Computed values

Formula, Symmetry, System, Theory, Surface electron affinity [eV]
(310)-oriented AgC6F5 surface, "Cmcm, #63", "top layer F (out of C2F2), then F (out of C2F2), C, CF (out of C2F), F, C (out of C2F), F, C2F (out of C2F2), C, 2 Ag, C, C2F (out of C2F2) and C, from the bulk band edges", r2SCAN+rVV10, 3.46
(010)-oriented α-BO7PZn3 surface, -, "top layer half a plane of Zn, then BO2, from the bulk band edges", HSE06 hybrid DFT, 2.27